Computed values

When Na5PuO6 (space group C2/m) (at 300 K) is calculated with r2SCAN, the median mean free path of heat-carrying phonons is 8.6 nm, the median phonon group velocity (heat-carrying modes) is 2.8 km s⁻¹ and the median τph (heat carriers) is 3.9 ps.
We ran r2SCAN on NaErSe2 (space group R-3m) (T = 600 K) and found that its median mean free path of heat-carrying phonons is 7.9 nm, its median phonon group velocity (heat-carrying modes) is 1.7 km s⁻¹ and its median τph (heat carriers) is 4.8 ps.
When SnVO(PO4) (space group P-1) (T = 300 K) is calculated with r2SCAN+U, the median mean free path of heat-carrying phonons is 12 nm, the median phonon group velocity (heat-carrying modes) is 2.5 km s⁻¹ and the median τph (heat carriers) is 4.3 ps.
When NaLi2AcBi2 (space group P-3m1) (T = 600 K) is calculated with r2SCAN+rVV10, the median mean free path of heat-carrying phonons is 31 nm, the median phonon group velocity (heat-carrying modes) is 1.6 km s⁻¹ and the median τph (heat carriers) is 18 ps.
When AgScSnS4 (space group Imma) (T = 600 K) is calculated with r2SCAN, the median mean free path of heat-carrying phonons is 23 nm, the median phonon group velocity (heat-carrying modes) is 2.1 km s⁻¹ and the median τph (heat carriers) is 7.4 ps.
When Sc3GaO6 (space group R-3) (T = 600 K) is calculated with r2SCAN, the median mean free path of heat-carrying phonons is 26 nm, the median phonon group velocity (heat-carrying modes) is 4.2 km s⁻¹ and the median τph (heat carriers) is 5.7 ps.
We ran r2SCAN on BeIn2S4 (space group I-42m) (at 600 K) and found that its median mean free path of heat-carrying phonons is 98 nm, its median phonon group velocity (heat-carrying modes) is 2.6 km s⁻¹ and its median τph (heat carriers) is 33 ps.
When Sr2ScTaO6 (space group P21/c) (T = 300 K) is calculated with r2SCAN, the median mean free path of heat-carrying phonons is 18 nm, the median phonon group velocity (heat-carrying modes) is 2.9 km s⁻¹ and the median τph (heat carriers) is 5.6 ps.
When La2O2(O2) (space group C2/m) (at 600 K) is calculated with r2SCAN, the median mean free path of heat-carrying phonons is 14 nm, the median phonon group velocity (heat-carrying modes) is 2.7 km s⁻¹ and the median τph (heat carriers) is 4.9 ps.
We ran r2SCAN on HfTi2Ni3PdAs4 (space group Pm) (T = 600 K) and found that its median mean free path of heat-carrying phonons is 27 nm, its median phonon group velocity (heat-carrying modes) is 2.6 km s⁻¹ and its median τph (heat carriers) is 8.3 ps.
When MnCr2Se2S2 (space group F-43m) (T = 600 K) is calculated with r2SCAN, the median mean free path of heat-carrying phonons is 73 nm, the median phonon group velocity (heat-carrying modes) is 2.6 km s⁻¹ and the median τph (heat carriers) is 20 ps.
When Ba3AgSbO6 (space group R-3c) (T = 300 K) is calculated with r2SCAN, the median mean free path of heat-carrying phonons is 16 nm, the median phonon group velocity (heat-carrying modes) is 2.0 km s⁻¹ and the median τph (heat carriers) is 7.4 ps.
When ZnBeSe2 (space group P3m1) (T = 600 K) is calculated with r2SCAN, the median mean free path of heat-carrying phonons is 48 nm, the median phonon group velocity (heat-carrying modes) is 2.5 km s⁻¹ and the median τph (heat carriers) is 17 ps.
When Ba3HfSn2O9 (space group P-3m1) (T = 300 K) is calculated with r2SCAN, the median mean free path of heat-carrying phonons is 39 nm, the median phonon group velocity (heat-carrying modes) is 3.0 km s⁻¹ and the median τph (heat carriers) is 11 ps.
When YAlTeO6 (space group P-31c) (at 600 K) is calculated with r2SCAN, the median mean free path of heat-carrying phonons is 20 nm, the median phonon group velocity (heat-carrying modes) is 3.5 km s⁻¹ and the median τph (heat carriers) is 5.1 ps.
We ran r2SCAN+U on Fe3BO6 (space group Pnma) (at 600 K) and found that its median mean free path of heat-carrying phonons is 18 nm, its median phonon group velocity (heat-carrying modes) is 4.0 km s⁻¹ and its median τph (heat carriers) is 4.0 ps.